Computed values

ScTiTaO₆ [P-31c] / r2SCAN / elastic stiffness coefficient c13 117.1 GPa / elastic stiffness coefficient c33 223.4 GPa / elastic stiffness coefficient c44 98.25 GPa / ν_VRH 0.281 / isotropic aggregate VP 7.293 km s⁻¹ / polycrystalline shear wave velocity 4.027 km s⁻¹